Within r2SCAN meta-GGA, TlNiTiTe3 (P21/m) is found to have a mean screening shift of Te 3d5/2 of 0.40 eV.